Simulation summary

r2SCAN+rVV10 gives caesium hexachlorogermanate [Fm-3m, no. 225] a nearest-neighbour Ge–Cl distance of 2.32 Å and a nearest-neighbour Cs–Cl distance of 3.59 Å.